Calculated properties

compound & space group & method & shear modulus G [GPa] & elastic modulus [GPa] & ν & mass density [g/cc] & bulk modulus [GPa] & A^U \\
\hline
LaFeSi2 & Cmcm & r²SCAN & 68.6 & 166 & 0.21 & 5.60 & 96.1 & 0.19 \\